Simulation summary

The complex formed by nitrogen on the oxygen site and nitrogen on the oxygen site in zircon-type hafnium silicate was studied in r²SCAN, where its metastable (0/1-) acceptor level above the valence band equals 2.68 eV and its metastable (1-/2-) double acceptor level above the valence band equals 2.36 eV. Within r²SCAN, the complex formed by calcium on the yttrium site and germanium on the yttrium site in C-type yttrium oxide is found to have a metastable (0/1-) acceptor level above the valence band of 3.67 eV and a metastable (1-/2-) double acceptor level above the valence band of 2.75 eV. Within HSE06, C on O's site in monoclinic ZrO2 [P21/c] (remark: C_O(+6) may not be converged) is found to have a metastable (6+/5+) transition level above the valence band of 3.04 eV and a metastable (6+/5+) transition level below the conduction band of 2.17 eV. The complex formed by arsenic on the silicon site and hydrogen at an interstitial site in alpha-quartz silica was studied in HSE06, where its metastable (1+/0) donor level above the valence band equals 1.82 eV, its metastable (1+/0) donor level below the conduction band equals 5.96 eV, its metastable (0/1-) acceptor level above the valence band equals 7.15 eV, its metastable (0/1-) acceptor level below the conduction band equals 0.63 eV, its metastable (1-/2-) double acceptor level above the valence band equals 6.79 eV and its metastable (1-/2-) double acceptor level below the conduction band equals 0.99 eV. The complex formed by nitrogen on the oxygen site and zirconium on the aluminum site in alpha-alumina [R-3c] was studied in HSE06 (remark: N_O–Zr_Al(+4) may not be converged; the host may rearrange around N_O–Zr_Al(+4)), where its metastable (4+/3+) transition level above the valence band equals 1.27 eV and its metastable (4+/3+) transition level below the conduction band equals 6.83 eV. Within HSE06, the complex formed by aluminum on the magnesium site and gallium on the magnesium site in MgO (magnesium oxide) is found to have a metastable (2+/1+) double donor level above the valence band of 5.54 eV, a metastable (2+/1+) double donor level below the conduction band of 1.00 eV, a metastable (1+/0) donor level above the valence band of 5.05 eV and a metastable (1+/0) donor level below the conduction band of 1.49 eV. La on Ca's site next to O on F's site in CaF2 [Fm-3m] was studied in HSE06, where its metastable (0/1-) acceptor level above the valence band equals 9.36 eV and its metastable (0/1-) acceptor level below the conduction band equals 0.09 eV. The complex formed by carbon on the silicon site and phosphorus on the silicon site in β-silicon nitride was studied in HSE06, where its metastable (1-/2-) double acceptor level above the valence band equals 4.65 eV, its metastable (1-/2-) double acceptor level below the conduction band equals 1.12 eV, its metastable (2-/3-) triple acceptor level above the valence band equals 4.51 eV and its metastable (2-/3-) triple acceptor level below the conduction band equals 1.27 eV. The complex formed by aluminum on the gallium site and a native gallium interstitial in GaN (gallium nitride) was studied in HSE06 (remark: the host may rearrange around Al_Ga–Ga_i(+1)), where its metastable (2+/1+) double donor level above the valence band equals 2.00 eV and its metastable (2+/1+) double donor level below the conduction band equals 1.19 eV. Interstitial H in HfZrO4 [Pc] (an ordered alloy) was studied in r²SCAN, where its metastable (1+/0) donor level above the valence band equals 4.40 eV and its metastable (0/1-) acceptor level above the valence band equals 1.99 eV. Within PBE0, oxygen on the nitrogen site in AlN (aluminum nitride) is found to have a metastable (1+/0) donor level above the valence band of 5.69 eV and a metastable (0/1-) acceptor level above the valence band of 5.35 eV. Within HSE06, N on O's site next to interstitial H in cubic Sc2O3 [Ia-3] is found to have a metastable (1+/0) donor level above the valence band of 0.98 eV, a metastable (1+/0) donor level below the conduction band of 4.71 eV, a metastable (1-/2-) double acceptor level above the valence band of 3.50 eV and a metastable (1-/2-) double acceptor level below the conduction band of 2.20 eV.